Calculated properties

crystal	symmetry	method	remark	result
PuAsSe	P4/nmm, no. 129	HSE06	-	unit cell volume 138.4 Å³; number of formula units Z 2
Ac₂MgHfO₆	P2₁/c, no. 14	r2SCAN	-	unit cell volume (Z = 2) 272.4 Å³; volume per atom 13.62 Å³
Ag2ZnGa	Cmmm	HSE06	doubtful: it relaxed to a cell whose proportions differ from the given one's by over 8%	unit cell volume (8 atoms) 133.4 Å³; volume per atom 16.67 Å³
Pd₂NiSn	P4/nmm, no. 129	HSE06	-	unit cell volume 118.6 Å³; number of formula units Z 2; volume per atom 14.82 Å³
AgInAs₂O₇	C2/c, no. 15	r2SCAN	-	unit cell volume (Z = 8) 1196 Å³; volume per atom 13.59 Å³
GeSnSeTe	P-6m2, no. 187	LDA	-	unit cell volume 250.0 Å³; number of atoms in the cell 8
Ga6PSb5	C2	PBE0-1/3	-	unit cell volume (24 atoms) 646.6 Å³; volume per atom 26.94 Å³
CaNi₄Ga₂	P4₂/mnm, no. 136	r2SCAN	-	unit cell volume 196.4 Å³; number of atoms in the cell 14